First-principles data

At the PBEsol+DMFT level, La2Ni4ZnGa3 [P-4m2] shows a largest paramagnetic-state d-shell local moment at long times of 0.097 μ_B, a maximum short-time (τ = 0) d-shell moment of 0.999 μ_B and a quasiparticle mass renormalisation of 1.182.
At the r2SCAN+rVV10 level, Al$_{2}$CaSe$_{4}$ [P4/nbm, no. 125] shows an in-plane (ab) hole effective mass of 0.59 m0 and a c-axis hole effective mass of 1.5 m0.
According to r2SCAN+U, Cr2(PO4)I [P21/c] (at 600 K) has a phonon frequency at which cumulative κ$_{lat}$ reaches 50% of the total of 77 1/cm and a phonon frequency at which cumulative κ$_{lat}$ reaches 90% of the total of 298 1/cm.
At the HSE06 level, Zn2Mn(PO4)2 [P21/c] shows a largest sphere-integrated Mn moment magnitude of 4.22 μ_B.
At the PBEsol level, a neutral Al vacancy (VAl) (site 5 of 6) in Al$_{6}$IrNiRu$_{4}$ [P4mm, no. 99] (48-site supercell) shows a DOS within ~0.4 eV of E$_{F}$ of 0.613 states/eV per atom.
According to r2SCAN+D3(BJ), PbZn5S6 [P3m1] (remark: doubtful: it includes the strain energy of another functional's geometry) has a ΔH$_{f}$ of -0.89 eV atom⁻¹.
According to r2SCAN+rVV10, Ga(100) grown on TiAl$_{3}$(101) has an ideal work of separation (W$_{sep}$) of 2.69 J/m², a shortest film–substrate distance of 2.63 Å and a ΔΦ (Ga relative to TiAl$_{3}$) of 0.13 eV.
According to r²SCAN, the Tm 3d XPS peak of AgSe$_{2}$Tm [P2$_{1}$2$_{1}$2$_{1}$, no. 19] (reference: thulium, in space group 194) has a core-level binding energy shift of 1.55 eV, an initial-state shift of 0.25 eV and a final-state contribution to the core-level shift of 1.30 eV.